r²SCAN predicts that Ni4RuZn5 in Pmmm has a states at the Fermi level of 0.37 per eV per atom.
r2SCAN+U predicts that FeAlO(PO4) in P21/c has an elastic constant (C44) of 42.2 GPa, an elastic constant (C55) of 32.6 GPa, an elastic constant (C66) of 47.7 GPa, an elastic constant (C15) of 4.4 GPa, an elastic constant (C25) of -6.7 GPa and an elastic constant (C35) of 14.3 GPa.
r2SCAN shifted to the HSE06 gap predicts that As2O6TbTl3 in P-3m1 has a refractive index at long wavelengths of 2.17, an electronic permittivity of 4.72, a refractive index at 589 nm of 2.27, a birefringence at long wavelengths of 0.020, a birefringence at 589 nm of 0.043 and a Abbe number of 17.
r²SCAN predicts that BaRh3Ge2 in P6/mmm has a bulk modulus of 136 GPa.